Calculated properties

With r²SCAN, we obtain for mayenite electride (C12A7:e-) an elastic constant (C11) of 178 GPa, an elastic constant (C12) of 67.7 GPa and an elastic constant (C44) of 52.5 GPa.